When the (0001) face of Ta3Mo4 (space group R-3m, rhombohedral) (13.0 Å film) is calculated with SCAN+rVV10, the work function Φ is 4.01 eV.
We ran DFT (r2SCAN) on the (001) surface of YAg2CuF8 (space group P-1) (ending in 0.5 Ag (out of AgF) over F, F, Y, F, F, AgF and F) and found that its work function Φ is 6.99 eV.
We ran DFT (r2SCAN) on the (001) face of LaGe5 (space group Immm, orthorhombic) (terminated by half a plane of LaGe over 2 Ge) and found that its work function Φ is 3.08 eV.
We ran DFT (r2SCAN) on the (114) face of Mg7Sn (space group I4/mmm, tetragonal) (terminated by Mg7Sn over Mg7Sn) and found that its work function Φ is 3.78 eV.
When the (0001) face of LaNi2Si (space group R-3m, rhombohedral) (terminated by La over Ni) is calculated with DFT (r2SCAN), the work function Φ is 3.13 eV.
We ran DFT (r2SCAN) on the (110) face of ScRu3C (space group Pm-3m, cubic) (terminated by ScRuC over 2 Ru) and found that its work function Φ is 3.89 eV.
We ran r²SCAN+SOC on the (10-10) face of Mg3Y3PtSi2 (space group P-62m, hexagonal) (12.4 Å film) and found that its work function Φ is 2.90 eV.
When the (130) face of dihafnium silicide (Hf2Si) (space group Fddd, orthorhombic) is calculated with DFT (r2SCAN), the work function Φ is 4.29 eV.
We ran DFT (r2SCAN) on the (110) face of Pr2Ni2Cd (space group P4/mbm, tetragonal) (terminated by half a plane of Cd over Pr) and found that its work function Φ is 3.27 eV.
We ran DFT (r2SCAN) on the (10-2) face of Co3NiAlSi3 (space group P21, monoclinic) (no spin) and found that its work function Φ is 5.03 eV.
We ran DFT (LDA) on the (110) face of MgHfNiCu (space group F-43m, cubic) (8.8 Å film) and found that its work function Φ is 3.60 eV.
We ran DFT (r2SCAN) on the (-211) face of Fe13Si2 (space group P-1, triclinic) and found that its work function Φ is 4.72 eV.